DFT results

According to r2SCAN, the 99Ru Mössbauer spectrum of CrRuRh$_{2}$ (space group Pmm2) has a Ru Mössbauer shift δ (w.r.t. Ru metal) of 0.00 mm/s, a quadrupole coupling eQV_zz at the Ru site of 0.10 mm/s, a V$_{zz}$ at the Ru nucleus of 1.31 ×10²¹ V/m² and an asymmetry parameter of the electric field gradient at Ru of 0.44.

According to r²SCAN+rVV10, the 99Ru Mössbauer spectrum of RuS (ruthenium monosulfide) (space group P4/nmm) has a Ru Mössbauer shift δ (w.r.t. Ru metal) of -0.50 mm/s, a quadrupole coupling eQV_zz at the Ru site of 0.23 mm/s, a V$_{zz}$ at the Ru nucleus of 3.03 ×10²¹ V/m² and an asymmetry parameter of the electric field gradient at Ru of 0.00.